{"formula": "Ca2ScWO6", "sg": "P21/c", "xc": "r2SCAN+U", "lattice vibrational entropy at 50 K [J/(mol K)]": 9, "lattice vibrational entropy at 100 K [J/(mol K)]": 44, "lattice vibrational entropy at 200 K [J/(mol K)]": 126, "lattice vibrational entropy at 298 K [J/(mol K)]": 198, "lattice vibrational entropy at 600 K [J/(mol K)]": 350, "lattice vibrational entropy at 1000 K [J/(mol K)]": 472}
{"formula": "tetragonal lanthanum oxyfluoride (LaOF)", "xc": "r²SCAN", "lattice vibrational entropy at 50 K [J/(mol K)]": 4.8, "lattice vibrational entropy at 100 K [J/(mol K)]": 20.1, "lattice vibrational entropy at 200 K [J/(mol K)]": 51.6, "lattice vibrational entropy at 298 K [J/(mol K)]": 75.9, "lattice vibrational entropy at 600 K [J/(mol K)]": 124.5, "lattice vibrational entropy at 1000 K [J/(mol K)]": 161.7}